Computed values

Formula, Symmetry, System, Theory, Vacancy-induced change in total magnetic moment [μ_B]
Co2Pt3, I4/mmm, V_Pt^{0}, r2SCAN meta-GGA, -0.11
orthorhombic Al2Mo3O12, -, V_Mo^{0}, r2SCAN meta-GGA, 2
Li2Al2VO5, P-1, v_V^{0}, r2SCAN+U, 1
MnAlN2, I-42d, V_Al^{0}, r2SCAN meta-GGA, 2.09